| Compound | Space group | Functional | Electronic DOS in a window of about ±0.2 eV centered on the Fermi energy [states/eV per atom] |
|---|---|---|---|
| TaWSi | P-62m | LDA | 0.350 |